Computed values

ammonium trifluoroberyllate in P21/c, n-type conduction by r2SCAN + SOC => thermopower at room temperature for a doping level of 1e+18 cm⁻³ -430 uV/K, thermopower at room temperature for a doping level of 1e+19 cm⁻³ -237 uV/K, thermopower at room temperature for a doping level of 1e+20 cm⁻³ -82 uV/K
Co2Fe3 in C2/m by MACE-MPA-0 (machine-learned potential) => E_f -0.01 eV/atom
BaCaZn2Ga2 in P-3m1 by PET-OMat-S (machine-learned potential) => frequency of the lowest Γ-point optical mode (negative values denote imaginary frequencies) 55.02 cm⁻¹
Pb2CdBr6 in P-3 by r2SCAN+rVV10 => energy spacing of the two uppermost valence bands 0.11 eV
PbHS in P21/c by r2SCAN+rVV10 => me* 0.29 m_e
HgGeSe in P21/m, (010) surface, 7.9 Å film by HISS+SOC => surface EA 3.96 eV
Y4PdPtN4 in Cmmm by TASK => calculated bandgap 0.00 eV
Y2Pd2Pb in P4/mbm by DFT (r2SCAN) => elastic shear modulus 30.9 GPa, Young's modulus of elasticity 83.2 GPa, ν 0.35, mass per unit volume 8.85 g/cm^3, inverse volume compressibility 89.6 GPa, Ranganathan–Ostoja-Starzewski anisotropy index 0.09
Y2N in R-3m by r2SCAN+rVV10 (remark: metallic, and in good metals electrons carry most of the heat) => Wiedemann–Franz estimate of the electron thermal conductivity in r2SCAN at room temperature 16 W m⁻¹ K⁻¹, Pugh ratio (K/G) 2.61, longitudinal wave velocity 4.94 km s⁻¹, shear sound velocity 2.49 km s⁻¹, Debye-averaged speed of sound 2.79 km s⁻¹, Debye temperature (ΘD) 301 K, theoretical minimum κL 0.73 W m⁻¹ K⁻¹
Cs3Y2PaS6 in C2/m by r2SCAN+rVV10 => S 3p orbital occupancy per atom 4.8, EF-referenced center of mass of the occupied S 3p partial DOS -4.31 eV
Yb3Pt4 in R-3, neutral point defect V_Pt (site 2 of 3), supercell size: 28 atoms by DFT (r2SCAN) (remark: doubtful: the average over energy may be far from the value at the Fermi level itself, and can even change the other way) => density of states N(E) averaged over approximately EF ± 0.4 eV 6.810 states/eV per atom
Si3Ge(210) [diamond structure (310)]/tetragonal GeO2(100) junction by r2SCAN+rVV10 => W_sep 1.52 J m-2, minimum interfacial distance 1.62 angstrom, interface dipole (ID) -0.68 eV
LaMgAgSn2 in I-4m2 by DFT (r2SCAN) => La 5d PDOS at EF (states/eV/La atom) 1.35, La 4f PDOS at EF (states/eV/La atom) 0.22, Ag 4d PDOS at EF (states/eV/Ag atom) 0.091, Sn 5s PDOS at EF (states/eV/Sn atom) 0.12, Sn 5p PDOS at EF (states/eV/Sn atom) 0.44
YV6W in P-1 by DFT (r2SCAN) => E_f 0.02 eV/atom
C3H12N12O2 in P-1 by r2SCAN+rVV10 => hole effective mass at 24° from the normal to the ac plane 5.1 m_e, hole mass mh at 18 degrees from [1−11] 21 m_e, hole mass mh at 22 degrees from [10−1] 44 m_e
Hg2Cd5S4Se3 in R3m by N12 (remark: doubtful: it includes the strain energy of another functional's geometry) => E_f -0.41 eV/atom